Ca23HfO32Sn4 (Amm2) by r2SCANh -> magnetic moment 0.00 μB per atom
TlAg2InBr6 (R3) by r2SCAN+rVV10 -> electron DOS effective mass 0.97 m_e, N_c at room temperature 2.4e+19 cm^-3, energy difference between the first and second conduction bands 1.51 eV, hole eff. mass 1.3 m_e, hole DOS mass m_dh 3.7 m_e, N_V (300 K) 1.8e+20 cm^-3
Al2CuNiPt2Ti2 (P-4m2), at p = 2.5 GPa by PET-OMat-S (machine-learned potential) -> mean atomic volume 14.2 Å³/atom
Fe2MnNi (P3m1) by r2SCAN -> average DOS within approximately ±0.2 eV of the Fermi level 1.009 states/eV per atom, mean magnitude of the group velocity on the Fermi surface 2.678 10⁵ m/s, spin polarization near the Fermi level -70.36 %, largest local spin magnetic moment μ_spin 3.636 μ_B
HgMgP4Sn2 (I-4), uniaxially strained by +0.8% along [001] by PBEsol (remark: without LO-TO splitting) -> top zone-centre optical mode 362 cm-1
CoGeIn2O6 (R3) by r2SCAN+U shifted to the HSE06 gap -> refractive index n (λ → ∞) 2.01, high-frequency dielectric constant ε_∞ 4.05, index of refraction n for 589 nm light 2.06, static electronic birefringence 0.053, birefringence at 589 nm 0.058, absorption threshold for vertical transitions at α = 1 μm⁻¹ 3.59 eV
GeS2Se6Sn3 (P3m1), uniaxially strained by -2.4% along [1-100] by r2SCAN+D3(BJ)-ATM -> strain energy E_s 4.968 meV per atom, uniaxial stress (+ tensile, − compressive) -2.683 GPa
V4MoRh5 (P4/mmm) by r2SCAN -> avg. Bader charge (V) 1.06 e, avg. Bader charge (Mo) 0.67 e, avg. Bader charge (Rh) -0.98 e
gamma-titanium aluminide (P4/mmm), arsenic replacing aluminum (AsAl), 12.5% As doping by SCAN -> average DOS within approximately ±0.4 eV of the Fermi level 0.682 states/eV per atom
Ti3MoGe2 (P2/m) by N12 -> average DOS within approximately ±0.4 eV of the Fermi level 0.709 states/eV per atom
La2Pt3Zn5 (Ibam) by r2SCAN -> DOS(E_F) 0.43 per eV per atom
CuFe3Si4 (R3) by HSE06 -> computed energy gap 0.00 eV